## Zr₂PbP in #166
r2SCAN+rVV10 results
volume of the conventional unit cell (hexagonal axes, 12 atoms): 261.2 Å³

## Co₃Ge₂ in #51
r²SCAN results
unit cell volume (10 atoms): 125.0 Å³

## Ag₃Hf₂F₁₄ in #2
r²SCAN results
conventional cell volume (Z = 1): 280.6 Å³

## PtCu₆ in #148
HSE06 results
cell volume (hexagonal axes): 262.6 Å³
number of formula units Z: 3
volume per atom: 12.51 Å³

## Zn4PSeSCl in I-4
HSE06 results
cell volume: 352.3 Å³
number of atoms in the cell: 16

## Cs₂Li₂SiO₄ in #2
MACE-MPA-0 (machine-learned potential) results
unit cell volume (18 atoms): 301.7 Å³

## Ta₂PdNiSi₄ in #6
MACE-MPA-0 (machine-learned potential) results
unit-cell volume: 116.8 Å³
number of formula units Z: 1

## Cr4Ru8Be3Sn in Pm-3m
MACE-MPA-0 (machine-learned potential) results
unit cell volume (Z = 1): 202.7 Å³
volume per atom: 12.67 Å³